First-principles data

Task: estimate the r²SCAN result for AgOsF6 [R-3].
Answer: effective mass of electrons 20.00 m_0

Task: estimate the DFT-LDA result for PS₃F [Pc, #7] (+1.2% equibiaxial strain in (100)).
Answer: effective mass of electrons 1.74 m_0